Computed values

Formula	Functional	Result
film of TaNi2 (001) on Ba3P4 (100)	r²SCAN+rVV10	minimum interfacial distance 2.31 angstrom; interfacial dipole energy 1.81 eV
film of Mg (0001) on KTaO3 (110)	r²SCAN+rVV10	minimum interfacial distance 2.02 angstrom; interfacial dipole energy -0.0292 eV
film of Tm (0001) on CaSe (100)	r²SCAN+rVV10	minimum interfacial distance 3.12 angstrom; interfacial dipole energy 1.14 eV
Pnma NiSi(011) on P-3m1 AgScSe2(10-10)	r²SCAN+rVV10	minimum interfacial distance 2.27 angstrom; interfacial dipole energy -0.48 eV
film of SiO2 (100) [P4_12_12] on InGaP2 (100) [zincblende (110)]	r²SCAN+rVV10	minimum interfacial distance 1.66 angstrom
film of Si (111) on cubic C (111)	r²SCAN+rVV10	minimum interfacial distance 1.95 angstrom
Fm-3m Pd(111) on Cmcm Ta3N5(001)	r²SCAN+rVV10	minimum interfacial distance 2.05 angstrom; interfacial dipole energy 1.44 eV
P63/mcm Zr5Ge3(10-10) on Pm-3m SrTiO3(110)	r²SCAN+rVV10	minimum interfacial distance 2.10 angstrom; interfacial dipole energy -0.04 eV